Crystal & Space group & Theory & Result \\
\hline
Sr6Si2O & P21/c & r²SCAN & volume of the conventional unit cell 567.2 Å³; number of formula units Z 2; volume per atom 31.51 Å³ \\
Zn2TiSnO6 & No. 146 & r2SCAN+rVV10 & volume of the conventional unit cell (hexagonal axes, Z = 3) 319.8 Å³; volume per atom 10.66 Å³ \\
Sc3MgPt2 & Fd-3m & r²SCAN & volume of the conventional unit cell (Z = 16) 1831 Å³ \\
SrMg2Sb2 & No. 12 & revTPSS & volume of the conventional unit cell (10 atoms) 303.1 Å³ \\
body-centered cubic rubidium & - & r2SCAN+rVV10 & volume of the conventional unit cell (2 atoms) 183.1 Å³ \\
LaAu4ZnIn & I-4m2 & HISS & volume of the conventional unit cell 280.8 Å³; number of atoms in the cell 14; volume per atom 20.06 Å³ \\
CuCoNi2 & F-43m & PET-OMat-S (machine-learned potential) & volume of the conventional unit cell (16 atoms) 177.7 Å³ \\
In2STe2 & Imm2 & PET-OMAD-S (machine-learned potential) & volume of the conventional unit cell (10 atoms) 317.2 Å³ \\
In4GeSb2Se & No. 42 & GGA-PBEsol & volume of the conventional unit cell (Z = 4) 1023 Å³ \\
CoMn2N3 & No. 44 & r²SCAN & volume of the conventional unit cell 127.4 Å³; number of atoms in the cell 12 \\
Fe3Cu & No. 63 & PET-OMat-S (machine-learned potential) & volume of the conventional unit cell 187.4 Å³; number of atoms in the cell 16; volume per atom 11.71 Å³ \\
SnTa2Se4 & No. 44 & r²SCAN & volume of the conventional unit cell 335.3 Å³; number of formula units Z 2; volume per atom 23.95 Å³ \\
LuScF6 & No. 164 & GGA-PBEsol & volume of the conventional unit cell (8 atoms) 101.8 Å³; volume per atom 12.72 Å³ \\
Na6Cu3Ti2GeO12 & No. 12 & r2SCANh & volume of the conventional unit cell 499.2 Å³; number of formula units Z 2 \\
calcium fluoride (CaF2) & No. 225 & GGA-PBEsol & volume of the conventional unit cell 159.7 Å³; number of atoms in the cell 12 \\
ScAlSiO5 & No. 14 & r²SCAN & volume of the conventional unit cell (Z = 4) 361.9 Å³; volume per atom 11.31 Å³ \\
barium orthostannate (Ba2SnO4) & No. 123 & r²SCAN & volume of the conventional unit cell 229.7 Å³; number of formula units Z 2 \\
Ta4VMn5 & No. 123 & r²SCAN & volume of the conventional unit cell (Z = 1) 136.5 Å³ \\
vacancy-ordered double perovskite rubidium hexabromostannate & - & LDA & volume of the conventional unit cell 1102 Å³; number of atoms in the cell 36 \\
anti-K2NiF4-type Ca4Bi2O & - & r2SCAN+rVV10 & volume of the conventional unit cell 365.0 Å³; number of formula units Z 2 \\
HfZrSe4 & No. 115 & GGA-PBE & volume of the conventional unit cell 145.0 Å³; number of atoms in the cell 6 \\
GeSiO4 & No. 44 & GGA-PBE & volume of the conventional unit cell 461.4 Å³; number of formula units Z 4 \\
Rb2ScInBr6 & R-3 & GGA-PBEsol & volume of the conventional unit cell (hexagonal axes, Z = 3) 1063 Å³ \\
HfSnS4 & No. 4 & GGA-PBEsol & volume of the conventional unit cell 254.1 Å³; number of formula units Z 2 \\